Calculated properties

Task: estimate the r2SCAN result for ZrNbCu (space group No. 129).
Answer: distance to the convex hull 34 meV atom⁻¹, cohesive energy of the solid 5.41 eV atom⁻¹, density of states at the Fermi level 0.84 per eV per atom, unrenormalised electronic heat capacity coefficient 5.91 mJ/(mol K²) and volumetric mass density 7.83 g/cm3

Task: estimate the r2SCAN result for Pd8As2Te (space group No. 12).
Answer: distance to the convex hull 24 meV atom⁻¹, cohesive energy of the solid 4.05 eV atom⁻¹, density of states at the Fermi level 0.39 per eV per atom, unrenormalised electronic heat capacity coefficient 10.1 mJ/(mol K²), volumetric mass density 10.57 g/cm3 and energy of formation including the spin-orbit interaction -0.331 eV atom⁻¹

Q: What does PET-OMAD-S (machine-learned potential) give for indium arsenate (InAsO4) (space group No. 141)?
A: The lowest Γ-point phonon frequency excluding acoustic modes (imaginary reported as negative) is 66.54 cm⁻¹, the αV/3 (300 K) is 5.552 ×10⁻⁶ K⁻¹, the Grüneisen coefficient at a temperature of 300 K is 0.847, the Cp at 300 K is 113.34 J/(mol K) and the entropy S at T = 298.15 K is 124.20 J/(mol K).
In the lab, InAsO4 (phase not stated) shows a heat capacity of 119.32 J/(mol K) (298 K).

Task: estimate the r²SCAN+U result for K2Mn(SeO4)2·2H2O (space group No. 2).
Answer: heat capacity Cv at 50 K 80 J/(mol K), heat capacity Cv at 100 K 165 J/(mol K), heat capacity Cv at 200 K 262 J/(mol K), heat capacity Cv at 298 K 317 J/(mol K), heat capacity Cv at 600 K 391 J/(mol K) and heat capacity Cv at 1000 K 426 J/(mol K)

Q: What does PBEsol+DMFT give for tistarite (titanium(III) oxide) (Ti2O3) (+3% uniaxial strain along [1-100], other dimensions held)?
A: The linear specific heat coefficient γ is 5.960 mJ/(mol K²).

Task: estimate the r2SCAN result for Sr2NiCuSn4 (space group Amm2).
Answer: distance to the convex hull 0.0 meV atom⁻¹, cohesive energy of the solid 3.64 eV atom⁻¹, density of states at the Fermi level 0.39 per eV per atom, unrenormalised electronic heat capacity coefficient 7.28 mJ/(mol K²), volumetric mass density 6.45 g/cm3 and energy of formation including the spin-orbit interaction -0.494 eV atom⁻¹

Task: estimate the r2SCAN result for Sc2ZnSi2 (space group No. 127).
Answer: distance to the convex hull 5 meV atom⁻¹, cohesive energy of the solid 4.48 eV atom⁻¹, density of states at the Fermi level 0.25 per eV per atom, unrenormalised electronic heat capacity coefficient 2.90 mJ/(mol K²) and volumetric mass density 4.08 g/cm3

Q: What does r2SCAN give for Ca4PdO6 (space group No. 167)?
A: The phonon entropy at 50 K is 9 J/(mol K), the phonon entropy at 100 K is 45 J/(mol K), the phonon entropy at 200 K is 140 J/(mol K), the phonon entropy at 298 K is 220 J/(mol K), the phonon entropy at 600 K is 390 J/(mol K) and the phonon entropy at 1000 K is 526 J/(mol K).

Q: What does r2SCAN give for Zr2Pd2Ga3 (space group No. 12)?
A: The distance to the convex hull is 59 meV atom⁻¹, the cohesive energy of the solid is 4.71 eV atom⁻¹, the density of states at the Fermi level is 0.37 per eV per atom, the unrenormalised electronic heat capacity coefficient is 6.02 mJ/(mol K²) and the volumetric mass density is 8.37 g/cm3.

Task: estimate the r2SCAN result for SrMgZn (space group No. 189).
Answer: distance to the convex hull 23 meV atom⁻¹, cohesive energy of the solid 1.81 eV atom⁻¹, density of states at the Fermi level 0.68 per eV per atom, unrenormalised electronic heat capacity coefficient 4.80 mJ/(mol K²) and volumetric mass density 3.53 g/cm3

Q: What does r2SCAN give for Zr8RhPd3 (space group P4/mmm)?
A: The distance to the convex hull is 3 meV atom⁻¹, the cohesive energy of the solid is 5.79 eV atom⁻¹, the density of states at the Fermi level is 0.71 per eV per atom, the unrenormalised electronic heat capacity coefficient is 19.9 mJ/(mol K²) and the volumetric mass density is 8.04 g/cm3.

Q: What does r²SCAN+U give for Bi2AlCrO6 (space group No. 146)?
A: The heat capacity Cv at 50 K is 36 J/(mol K), the heat capacity Cv at 100 K is 79 J/(mol K), the heat capacity Cv at 200 K is 154 J/(mol K), the heat capacity Cv at 298 K is 194 J/(mol K), the heat capacity Cv at 600 K is 233 J/(mol K) and the heat capacity Cv at 1000 K is 243 J/(mol K).

Task: estimate the r2SCAN result for wurtzite-derived Mg2PN3.
Answer: αV/3 (300 K) 4.645 ×10⁻⁶ K⁻¹, Grüneisen coefficient at a temperature of 300 K 0.934, Cp at 300 K 94.32 J/(mol K) and entropy S at T = 298.15 K 71.16 J/(mol K)

Task: estimate the PBEsol+DMFT result for Ta3VN4 (space group P-6m2).
Answer: linear specific heat coefficient γ 0.712 mJ/(mol K²)

Task: estimate the r2SCAN result for NdP5 (space group P21/m).
Answer: phonon entropy at 50 K 13.2 J/(mol K), phonon entropy at 100 K 44.4 J/(mol K), phonon entropy at 200 K 105.0 J/(mol K), phonon entropy at 298 K 152.4 J/(mol K), phonon entropy at 600 K 247.8 J/(mol K) and phonon entropy at 1000 K 322.2 J/(mol K)

Q: What does PBEsol+DMFT give for a (10-10)-oriented surface of Ru3Ir2Co (space group No. 164) (4.6 Å film)?
A: The linear specific heat coefficient γ is 50.268 mJ/(mol K²).

Q: What does r²SCAN+rVV10 give for La4AsPTe2 (space group No. 10)?
A: The distance to the convex hull is 0.0 meV atom⁻¹, the cohesive energy of the solid is 5.48 eV atom⁻¹, the density of states at the Fermi level is 0.44 per eV per atom, the unrenormalised electronic heat capacity coefficient is 8.24 mJ/(mol K²), the volumetric mass density is 6.14 g/cm3 and the energy of formation including the spin-orbit interaction is -1.907 eV atom⁻¹.

Q: What does PBEsol+DMFT give for LaCoGeP (space group No. 129)?
A: The linear specific heat coefficient γ is 7.352 mJ/(mol K²).

Q: What does PBEsol+DMFT give for TiCu3Al2 (space group No. 123)?
A: The linear specific heat coefficient γ is 13.284 mJ/(mol K²).

Q: What does r²SCAN+rVV10 give for BiSb3Te3 (space group No. 166)?
A: The distance to the convex hull is 6 meV atom⁻¹, the cohesive energy of the solid is 2.77 eV atom⁻¹, the density of states at the Fermi level is 0.03 per eV per atom, the unrenormalised electronic heat capacity coefficient is 0.42 mJ/(mol K²), the volumetric mass density is 6.90 g/cm3 and the energy of formation including the spin-orbit interaction is -0.109 eV atom⁻¹.

Q: What does PBEsol+DMFT give for TaNb4 (space group No. 2)?
A: The linear specific heat coefficient γ is 17.450 mJ/(mol K²).
Experimentally, Nb0.8Ta0.2 (alloy, Im-3m) has a Sommerfeld coefficient of 7.25 mJ/(mol K²).

Task: estimate the r2SCAN result for SrPt (space group Cmcm).
Answer: distance to the convex hull 34 meV atom⁻¹, cohesive energy of the solid 4.61 eV atom⁻¹, density of states at the Fermi level 0.14 per eV per atom, unrenormalised electronic heat capacity coefficient 0.68 mJ/(mol K²), volumetric mass density 8.88 g/cm3 and energy of formation including the spin-orbit interaction -0.811 eV atom⁻¹

Task: estimate the r²SCAN+rVV10 result for PdIn6Sb2 (space group No. 189).
Answer: distance to the convex hull 123 meV atom⁻¹, cohesive energy of the solid 3.02 eV atom⁻¹, density of states at the Fermi level 0.36 per eV per atom, unrenormalised electronic heat capacity coefficient 7.56 mJ/(mol K²), volumetric mass density 7.66 g/cm3 and energy of formation including the spin-orbit interaction -0.135 eV atom⁻¹

Task: estimate the PET-OMAD-S (machine-learned potential) result for aluminum monoxycarbide (Al2CO) (space group No. 122).
Answer: lowest Γ-point phonon frequency excluding acoustic modes (imaginary reported as negative) 250.6 cm⁻¹, αV/3 (300 K) 4.868 ×10⁻⁶ K⁻¹, Grüneisen coefficient at a temperature of 300 K 0.920, Cp at 300 K 67.56 J/(mol K) and entropy S at T = 298.15 K 53.00 J/(mol K)